First-principles data

formula; symmetry; method; perceptual lightness L*; a* value; b*; chroma (C*_ab)
Rh4AsP; P4/mmm; r2SCAN; 76; -3; 1; 3
Sr2Pd4Sn3As; P-4m2; r2SCAN; 82; 1; 22; 22
ScCuAuZn; F4̄3m, no. 216; r2SCAN; 78; 12; 20; 24
MnRhZnGa; F4̄3m, no. 216; r2SCAN; 71; -2; 7; 7
Sr₂Au₁₅Sb₂; R3̄m, no. 166; r2SCAN; 82; 1; 6; 7
Sc₆As₂TeSe₃; C2/m, no. 12; r2SCAN; 55; -3; -8; 9
Zr₄RhSi; P4/mcc, no. 124; r2SCAN; 80; -1; 8; 8
SrIn3; P63/mmc; r2SCAN; 87; 0.00; 6; 6
Ca₅Sn₃; P6₃/mcm, no. 193; r2SCAN; 74; -1; -3; 3
Ba₂PdAu₂; C2/m, no. 12; r2SCAN; 69; 1; 5; 5
SnSb; Cmcm, no. 63; r2SCAN+rVV10; 87; 1; -2; 3
ZrCuGa; Imm2, no. 44; r2SCAN; 73; 0.00; 5; 5
Zr2TaAl; P4/mmm; r2SCAN; 76; 1; -6; 6
La₂MgZr; P4/mmm, no. 123; r2SCAN; 86; 1; 4; 5
Sc₃SeS₃; I4₁32, no. 214; r2SCAN; 52; 5; -15; 16
Ba₂Mo₂N₅; C2/m, no. 12; r2SCAN; 61; 0.00; 3; 3
NbVMo2; Fm-3m; r2SCAN; 82; -2; 1; 3
CuAl6Si2; P-62m; r2SCAN; 88; 1; -4; 4
Sc₄Ge₂C; I4/mmm, no. 139; r2SCAN; 75; -1; 6; 6
Hf6CO; P-31c; r2SCAN; 75; -1; 0.00; 1
Ca₂PdPt₂; C2/c, no. 15; r2SCAN; 76; 1; 5; 6
La3Ir2Al4; C2/m; r2SCAN; 78; 2; 2; 3
HfTaB₂; Amm2, no. 38; r2SCAN; 75; 0.00; 7; 7
Rh₉Ir₂Pt; P4/mmm, no. 123; r2SCAN; 92; -1; 3; 3